Simulation summary

crystal; space group; method; result
titanium nickel arsenide TiNi9As2; P4/mmm; DFT-r2SCAN; "unscreened plasma energy of free electrons 2.63 eV; least unscreened plasma energy over polarisations 1.81 eV; lowest plasmon 17.62 eV; plasmonic quality −ε1/ε2 at 633 nm 0.30; sunlight absorbed by an opaque piece 38 %; daylight through a 10 nm film 19 %"
GeNi7Si2; I4/mmm; DFT-r2SCAN; "unscreened plasma energy of free electrons 4.39 eV; least unscreened plasma energy over polarisations 4.18 eV; lowest plasmon 18.56 eV; plasmonic quality −ε1/ε2 at 633 nm 0.51; sunlight absorbed by an opaque piece 37 %; daylight through a 10 nm film 28 %"
Pd3SbO8; R-3m; DFT-r2SCAN; "unscreened plasma energy of free electrons 1.62 eV; least unscreened plasma energy over polarisations 1.27 eV; lowest plasmon 1.12 eV; width of clear window above plasmon 0.90 eV; sunlight absorbed by an opaque piece 74 %; daylight through a 10 nm film 59 %"
LaO2SbY; I4mm; DFT-r2SCAN; "unscreened plasma energy of free electrons 4.38 eV; least unscreened plasma energy over polarisations 0.26 eV; lowest plasmon 2.14 eV; width of clear window above plasmon 0.65 eV; sunlight absorbed by an opaque piece 52 %; daylight through a 10 nm film 93 %"
Pd4Cu5Au intermetallic; P4/mmm; DFT-r2SCAN; "unscreened plasma energy of free electrons 5.77 eV; least unscreened plasma energy over polarisations 5.69 eV; plasmonic quality −ε1/ε2 at 633 nm 0.53; sunlight absorbed by an opaque piece 34 %; daylight through a 10 nm film 27 %; width of hyperbolic range 0.00 eV"
CaNiCu2 intermetallic; R-3m; DFT-r2SCAN; "unscreened plasma energy of free electrons 5.42 eV; least unscreened plasma energy over polarisations 3.64 eV; lowest plasmon 7.85 eV; plasmonic quality −ε1/ε2 at 633 nm 0.32; sunlight absorbed by an opaque piece 40 %; daylight through a 10 nm film 33 %"
KPtSn3 intermetallic; I4mm; DFT-r2SCAN; "unscreened plasma energy of free electrons 4.21 eV; least unscreened plasma energy over polarisations 3.99 eV; lowest plasmon 12.12 eV; plasmonic quality −ε1/ε2 at 633 nm 0.45; sunlight absorbed by an opaque piece 39 %; daylight through a 10 nm film 35 %"
Sc4NiAu3 intermetallic; P4/mmm; DFT-r2SCAN; "unscreened plasma energy of free electrons 5.80 eV; least unscreened plasma energy over polarisations 5.73 eV; lowest plasmon 12.30 eV; plasmonic quality −ε1/ε2 at 633 nm 0.28; sunlight absorbed by an opaque piece 40 %; daylight through a 10 nm film 54 %"
lanthanum nickel antimonide LaNiSb; P63/mmc; DFT-r2SCAN; "unscreened plasma energy of free electrons 2.21 eV; least unscreened plasma energy over polarisations 1.35 eV; lowest plasmon 13.06 eV; sunlight absorbed by an opaque piece 55 %; daylight through a 10 nm film 37 %; width of hyperbolic range 0.11 eV"
calcium gold antimonide Ca5Au2Sb5; C2/m; r2SCAN+rVV10; "unscreened plasma energy of free electrons 2.45 eV; least unscreened plasma energy over polarisations 1.63 eV; lowest plasmon 13.05 eV; sunlight absorbed by an opaque piece 55 %; daylight through a 10 nm film 28 %; width of hyperbolic range 0.14 eV"
RuPd intermetallic; P4/nmm; DFT-r2SCAN; "unscreened plasma energy of free electrons 7.25 eV; least unscreened plasma energy over polarisations 5.19 eV; lowest plasmon 9.46 eV; plasmonic quality −ε1/ε2 at 633 nm 0.78; sunlight absorbed by an opaque piece 22 %; daylight through a 10 nm film 9 %"
Hf3Pt12Cu intermetallic; P4/mmm; DFT-r2SCAN; "unscreened plasma energy of free electrons 3.36 eV; least unscreened plasma energy over polarisations 2.15 eV; sunlight absorbed by an opaque piece 43 %; daylight through a 10 nm film 13 %; width of hyperbolic range 0.00 eV; mean interband ε2 from 800 to 2500 nm 29"